r²SCAN and r²SCAN+rVV10 predicts that CsLuCdTe$_{3}$ (Cmcm) has a highest polar longitudinal frequency of 178 cm-1.
DFT-r2SCAN predicts that LiTa3O8 (P21/c) (at 600 K) has a lattice thermal conductivity of 2.0 W/(m K), an isotopically pure lattice thermal conductivity of 2.0 W/(m K), a lattice thermal conductivity in 100 nm grains of 1.7 W/(m K), a lattice thermal diffusivity of 0.60 mm²/s, an isochoric heat capacity of 3.32 MJ/(m³ K) and a heat capacity weighted anharmonic linewidth percent of frequency of 7.0.
DFT-r2SCAN predicts that PdPtSe2 (P42/mmc) has a theoretical band gap of 0.00 eV.
DFT-r2SCAN predicts that YRu$_{2}$P$_{2}$ (I4/mmm) has a root mean square Fermi speed of 0.54 ×10⁶ m/s, a coupling weighted logarithmic mean phonon energy of 23 meV, a coupling weighted root mean square phonon energy of 28 meV, a lambda times mean square phonon energy of 320 meV², a phonon energy below which half of lambda lies of 19 meV and a highest phonon energy of 59 meV.
DFT-r2SCAN predicts that Ga$_{4}$AsSb$_{3}$ (I$\bar{4}$2m) has a bulk modulus of 57 GPa.
r²SCAN+SOC gives CoPd$_{5}$Cu$_{4}$ (P4/mmm) a magnetic anisotropy constant of 1.18 MJ/m³, a magnetic anisotropy energy of 0.97 meV per magnetic atom, a magnetic anisotropy field of 12 T, a magnetic hardness parameter of 5.06, a bound on the energy product of 11 kJ/m³ and a spin magnetisation of 0.24 T.
r²SCAN+rVV10 predicts that TaWSe4 (P-6m2) has a theoretical band gap with spin-orbit coupling of 0.00 eV.
DFT-PBEsol predicts that the (100) Pt$_{8}$Ge surface (I4/mmm) (12.4 Å thick layer) has a work function of 5.16 eV.
DFT-r2SCAN predicts that Rh$_{4}$CuIn$_{3}$ (P4/mmm) has a states at the Fermi level per eV per atom of its element (Rh 4d) of 0.63, a states at the Fermi level per eV per atom of its element (Cu 3d) of 0.24, a states at the Fermi level per eV per atom of its element (In 5s) of 0.017 and a states at the Fermi level per eV per atom of its element (In 5p) of 0.11.
r²SCAN+rVV10 predicts that TiSnO3 (P21/m) has an isochoric specific heat at 298 K of 0.454 J/(g K).
r²SCAN+rVV10 with dielectric-dependent hybrid r²SCAN band edges predicts that F-43m BeTe(110) on I-42d CuInSe2(110) has a valence offset (film less substrate) of -0.14 eV.
DFT-r2SCAN gives Pr$_{6}$Fe$_{13}$Bi (I4/mcm) a mean Bader basin volume (Pr) of 25.9 Å³, a mean Bader basin volume (Fe) of 15.4 Å³ and a mean Bader basin volume (Bi) of 43.2 Å³.
r²SCAN+D3(BJ)-ATM gives Sc3TiSn2N2 (P3m1) (-1.6% biaxial strain in the (0001) plane) a volume of 15.7 Å³ per atom.
DFT-r2SCAN predicts that Sc$_{6}$Ni$_{5}$Ga (Cmmm) has a nearest neighbours (Sc–Ni) of 2.70 Å and a nearest neighbours (Sc–Ga) of 2.79 Å.
r²SCANh predicts that CaLaMgSbO$_{6}$ (P2$_{1}$) has a theoretical least direct gap of 5.64 eV and a density of 5.71 g/cm³.
DFT-r2SCAN gives La$_{3}$AuSn$_{3}$ (C2/m) a states at Fermi level with spin-orbit coupling of 0.46 per eV per atom.
DFT-r2SCAN gives LaPd$_{4}$Pt$_{2}$ (I4/mmm) a shear modulus of 46.3 GPa, a Young's modulus of 127 GPa, a Poisson ratio of 0.37, a density of 12.9 g/cm³, a hydrostatic bulk modulus of 163 GPa and a universal anisotropy index of 1.0.
r²SCAN+rVV10 predicts that HgPo(110) covered by SrPd$_{2}$(110) has a work of separation of 2.08 J/m² and a shortest distance across of 2.72 Å.
r²SCAN+rVV10 predicts that C$_{12}$H$_{14}$N$_{4}$NiO$_{6}$ (P$\bar{1}$) has a formation energy of -0.42 eV per atom.
DD-RSH-CAM predicts that a Si antisite on the N site in cubic Si$_{3}$N$_{4}$ has a transition level above valence band (+3/+2) of 2.83 eV, a transition level below conduction band (+3/+2) of 2.56 eV, a transition level above valence band (+2/+1) of 3.08 eV, a transition level below conduction band (+2/+1) of 2.31 eV, a transition level above valence band (+1/0) of 3.44 eV and a transition level below conduction band (+1/0) of 1.95 eV.
DFT-r2SCAN gives Al$_{2}$Te$_{2}$IBr (Cm) a rms displacement along one axis (I, 0 K) of 5.1 pm and a rms displacement along one axis (I, 300 K) of 17.7 pm.
r²SCAN+rVV10 gives BaSe(100) covered by CrB$_{4}$(101) a shortest distance across of 2.15 Å and an interface dipole of 2.28 eV.
DFT-r2SCAN gives HfMnCo (Imma) a theoretical band gap of 0.00 eV.
r²SCAN+rVV10 predicts that C$_{14}$H$_{18}$CuN$_{4}$O$_{14}$ (P$\bar{1}$) has a site moments (Cu) of 0.70 μB.